trigonal TaNbMo4 (P-3m1, #164); optB88-vdW; unit-cell volume (6 atoms): 98.93 Å³
triclinic CoSn3Ge8Te12 (P1, #1); r2SCAN+rVV10; unit cell volume: 672.2 Å³; number of formula units Z: 1
orthorhombic HfZr2TiO8 (Cmm2, #35); HSE06 hybrid DFT; unit cell volume: 289.7 Å³; number of formula units Z: 2; volume per atom: 12.07 Å³
monoclinic Al3InPAsSb2 (Cm, #8); DFT (PBEsol); cell volume: 421.6 Å³; number of formula units Z: 2
cubic AuCu2Sn (F-43m, #216); SevenNet-l3i5 (machine-learned potential); cell volume V (Z = 4): 264.5 Å³; volume per atom: 16.53 Å³
tetragonal Ta3MoV2C6 (P4mm, #99); OFR2; cell volume V (12 atoms): 124.2 Å³; volume per atom: 10.35 Å³
Na2Li3CuO4 (C2/m); r2SCAN meta-GGA; cell volume V (20 atoms): 218.0 Å³; volume per atom: 10.90 Å³
rhombohedral CaCdBr2 (R-3m, #166); r2SCAN meta-GGA (remark: doubtful: two programs disagree under PBEsol); volume of the unit cell (hexagonal axes, Z = 3): 504.4 Å³; volume per atom: 42.03 Å³
Si2CGe (P-4m2); r2SCAN meta-GGA; volume of the unit cell: 120.6 Å³; number of atoms in the cell: 8
tetragonal La2AlGaS6 (P4/mmm, #123); MACE-MPA-0 (machine-learned potential); unit-cell volume (10 atoms): 207.8 Å³
trigonal SrIrPdO6 (P312, #149); DFT (PBEsol); unit cell volume (Z = 1): 124.7 Å³; volume per atom: 13.86 Å³
trigonal Nd2CN2O2 (P-3m1, #164); MACE-MPA-0 (machine-learned potential); volume of the conventional unit cell (7 atoms): 110.4 Å³; volume per atom: 15.77 Å³